First-principles data

1. KErO2 [R-3m, rhombohedral], conduction-band electrons: HSE06 S (600 K, doping 1e+18 cm⁻³) -642 μV/K, S (600 K, doping 1e+19 cm⁻³) -445 μV/K, S (600 K, doping 1e+20 cm⁻³) -252 μV/K, S (600 K, doping 1e+21 cm⁻³) -92 μV/K
2. Sc6WO12 [R-3, rhombohedral], free holes: HSE06 + spin-orbit coupling S (600 K, doping 1e+18 cm⁻³) 763 μV/K, S (600 K, doping 1e+19 cm⁻³) 565 μV/K, S (600 K, doping 1e+20 cm⁻³) 369 μV/K, S (600 K, doping 1e+21 cm⁻³) 188 μV/K
3. CaGaGe [P63/mmc, hexagonal], conduction-band electrons: r²SCAN + spin-orbit coupling (remark: The undoped crystal's own electrons and holes change the coefficient by 10 μV/K or more up to 10²¹ per cm³ at 300 K, up to 10²¹ at 600 K and up to 10²¹ at 900 K, and the second set's often at heavier doping and lower temperature too. Those values hang on the overlap, and on giving electrons and holes the same relaxation time. r2SCAN can close a real gap. HSE06 gives these bands no gap) S (600 K, doping 1e+18 cm⁻³) -34 μV/K, S (600 K, doping 1e+19 cm⁻³) -34 μV/K, S (600 K, doping 1e+20 cm⁻³) -34 μV/K, S (600 K, doping 1e+21 cm⁻³) -32 μV/K
4. Sr6Te3SeS2 [C2/m, monoclinic], conduction-band electrons: r²SCAN + spin-orbit coupling S (600 K, doping 1e+18 cm⁻³) -579 μV/K, S (600 K, doping 1e+19 cm⁻³) -382 μV/K, S (600 K, doping 1e+20 cm⁻³) -193 μV/K, S (600 K, doping 1e+21 cm⁻³) -54 μV/K